Computed values

Calculations on Al₂BeN₄Si in I4̄2m with HSE06 yield a volume of the unit cell (16 atoms) of 149.8 Å³.
With PET-OMat-S (machine-learned potential), we obtain for Cd₃HgS₇Zn₃ in R3m a volume of the unit cell (hexagonal axes, 42 atoms) of 992.6 Å³.
Calculations on CuHgLiS₄Si in I4̄ with PBEsol yield a volume of the unit cell (Z = 2) of 310.8 Å³.
With r2SCAN, we obtain for Cu₄Pb₂SSeTe₄ in Cm a volume of the unit cell of 658.0 Å³ and a number of atoms in the cell of 24.